Y4BiTe3 [Cmmm] by r²SCAN+rVV10 -> imaginary part of the dielectric constant due to interband transitions at 3 eV 6.6, imaginary part of the dielectric constant due to interband transitions at 5 eV 9.2